DFT (r2SCAN) predicts that Au3Ga2Sn (Pmma) has a reflectance at 450 nm of 69 %, a reflectance at 550 nm of 70 %, a reflectance at 633 nm of 68 % and a reflectance at 650 nm of 69 %.
r²SCAN+U predicts that the sodium iron titanium oxide NaFeTiO$_4$ (Pmc2$_1$, #26) has a net magnetization of 0.00 μ_B/atom.
DFT (r2SCAN) gives the hafnium zirconium oxide HfZrO (P2$_1$/c, #14) a computed band gap E$_g$ of 0.00 eV.
r²SCAN+rVV10 predicts that the potassium beryllium plutonium chloride KBe$_2$PuCl$_8$ (R$\bar{3}$, #148) has a d$_{NN}$(Be–Cl) of 1.93 Å, a d$_{NN}$(Pu–Cl) of 2.74 Å and a d$_{NN}$(K–Cl) of 3.49 Å.